Computed values

Na2MnP5O15 (P2_1/m, #11) was studied in r2SCAN+U, where its total magnetic moment equals 0.00 μB per formula unit.

NpS (Fm-3m) was studied in HSE12s (remark: doubtful: the cells may be in different spin or electronic states, so their differences needn't come from the stated change; another spin order may be lower), where its net moment equals 3.61 μB/formula unit.

Within DFT (PBEsol), DyBi2O4Br (P4/mmm, #123) (remark: other calculations of this phase find no net moment) is found to have a total magnetic moment per formula unit of 5.03 μB.

Mn6GaGe (P-6m2, #187) was studied in r2SCAN meta-GGA, where its magnetic moment per formula unit equals 21.03 μB.

Within r2SCAN+rVV10, Zr2FeNiSb2 (I-42d) is found to have a magnetic moment of 0.00 μB per formula unit.

Within r2SCAN+rVV10, LiC8I (P3, #143) is found to have a total magnetic moment of 0.00 μB/formula unit.

Sc8OsIn23 (P4/mmm) was studied in r2SCAN meta-GGA, where its magnetic moment per formula unit equals 0.00 μB.

CrGeO4 (Pmn2_1, #31) was studied in r2SCAN+U (remark: the magnetic order is undecided), where its magnetic moment per formula unit equals 2.00 μB.

Within DFT (PBE), TiRuOsGe (P4/nmm) is found to have a magnetic moment of 0.00 μB per formula unit.

Within HSE06+D3, SCl8 (P1, #1) is found to have a total magnetic moment per formula unit of 0.00 Bohr magnetons.

Co2Al3 (R-3m, #166) was studied in HSE12 (remark: another spin order may be lower), where its total spin moment equals 3.49 μB per formula unit.

Within rev-vdW-DF2, alpha-titanium tribromide (remark: other calculations of this phase find no net moment) is found to have a magnetic moment of 1.0 μB/formula unit.

Ti10Ga6C (P-31m, #162) was studied in r2SCAN meta-GGA, where its magnetic moment equals 0.00 μB/formula unit.

manganese monoxide (MnO) (R-3m, #166) was studied in HSE06 hybrid DFT, where its magnetic moment equals 0.00 μB per formula unit.

Within HSE06 hybrid DFT, NaMgSb (Pnma) is found to have a net moment per formula unit of 0.00 μB.

Within r2SCAN meta-GGA, CrCoIr2 (Pmmn, #59) is found to have a magnetic moment of 0.66 μB/formula unit.